1. PbLi2Rb2O4 in C2/m: DFT (r2SCAN) energy above hull 0.0 meV/atom, cohesive energy 3.67 eV/atom, density 5.83 g/cm³, formation energy with spin-orbit coupling -1.547 eV/atom
2. Pb3Ga3Ge2SbO14 in P321: DFT (r2SCAN) energy above hull 0.0 meV/atom, cohesive energy 4.69 eV/atom, density 6.90 g/cm³, formation energy with spin-orbit coupling -1.728 eV/atom